Crystal & Symmetry & Theory & Result \\
\hline
Au2NbGa & P4/mmm & r2SCAN meta-GGA & energy above hull 120 meV/atom; cohesive energy 4.14 eV/atom; states at Fermi level 0.45 per eV per atom; unenhanced Sommerfeld coefficient 4.24 mJ/(mol K²); density 13.52 g/cm³; formation energy with spin-orbit coupling -0.135 eV/atom \\
Ba3Pt2Ga4 & C2/m & r2SCAN meta-GGA & energy above hull 75 meV/atom; cohesive energy 3.93 eV/atom; states at Fermi level 0.57 per eV per atom; unenhanced Sommerfeld coefficient 11.97 mJ/(mol K²); density 7.53 g/cm³; formation energy with spin-orbit coupling -0.718 eV/atom \\
monoclinic YAgGa & C2/m, no. 12 & r2SCAN meta-GGA & energy above hull 29 meV/atom; cohesive energy 3.82 eV/atom; states at Fermi level 0.43 per eV per atom; unenhanced Sommerfeld coefficient 3.06 mJ/(mol K²); density 7.02 g/cm³ \\
cubic Ca$_{3}$Ni$_{4}$Ge$_{4}$ & I$\bar{4}$3m, no. 217 & r2SCAN meta-GGA & energy above hull 0.0 meV/atom; cohesive energy 4.24 eV/atom; states at Fermi level 0.69 per eV per atom; unenhanced Sommerfeld coefficient 17.8 mJ/(mol K²); density 5.53 g/cm³ \\